Computed values

compound; symmetry; functional; calculated bandgap energy [eV]
Li₂GaAlSe₄; I4̄2m, no. 121; r2SCAN; 2.18